Calculated properties

Compound	Symmetry	Functional	Result
Ga2Cu4Ti3	P-62m, hexagonal	HSE06	conventional cell volume 128.7 Å³; number of atoms in the cell 9; volume per atom 14.29 Å³
TiZr3B2	Cm, monoclinic	SevenNet-l3i5 (machine-learned potential)	conventional cell volume 192.8 Å³; number of formula units Z 2